Computed values

[DFT (r2SCAN)] SrLa2Ir9 [No. 166]: Fermi-level density of states = 0.77 per eV per atom
[DFT (r2SCAN)] La3Pd6Ag2 [Im-3m]: Fermi-level density of states = 0.20 per eV per atom
[DFT (r2SCAN)] CaMgCuGa [C2/m]: Fermi-level density of states = 0.35 per eV per atom
[DFT (r2SCAN)] V4CrGa4 [No. 139]: Fermi-level density of states = 0.57 per eV per atom